DFT results

According to r2SCAN, the (021) surface of Hf2Re [Cmcm] has an E_vac − E_F of 3.48 eV.
According to rev-vdW-DF2, a (010) slab of HfIrAl2 intermetallic [Cmcm, #63] (d_slab = 9.6 Å) has an E_vac − E_F of 3.74 eV.
According to r2SCAN, a (112) slab of Li2SrO (lithium strontium oxide) [P4/nmm, #129] has an E_vac − E_F of 2.28 eV.
At the r2SCAN level, the CsCl-type MgPd (111) surface (outermost layer Pd, subsurface Mg) shows an E_vac − E_F of 4.36 eV.
According to r2SCAN, the (100) surface of MgPd5Te [P4/mmm] (ending in half a plane of MgPd2 over Pd3Te) has an E_vac − E_F of 4.56 eV.
At the HSE06 level, the V2CGe (11-20) surface [P6_3/mmc, #194] (d_slab = 5.9 Å) shows an E_vac − E_F of 4.13 eV.
At the r2SCAN level, a (110) slab of Nb3Si2 (niobium silicide) [P4/mbm, #127] (outermost layer Nb2Si2, subsurface Si) shows an E_vac − E_F of 4.42 eV.
According to r²SCAN+rVV10, the CdSnAsP (0001) surface [R3m, #160] (outermost layer As, subsurface Sn) has an E_vac − E_F of 5.42 eV.
At the r2SCAN level, a (100) slab of NiPdTe (nickel palladium telluride) [Pnma, #62] (spin polarization neglected) shows an E_vac − E_F of 4.63 eV.
According to r²SCAN+rVV10, the (111) surface of HfAl2Ge [I-4m2] has an E_vac − E_F of 4.22 eV.
At the r2SCAN level, the Li2Zr3Ta2C4N2 (0001) surface [R-3m, #166] shows an E_vac − E_F of 1.62 eV.
At the PBEsol level, a (101) slab of Ga2Sn2Bi intermetallic [I4/mmm, #139] (d_slab = 7.5 Å) shows an E_vac − E_F of 3.95 eV.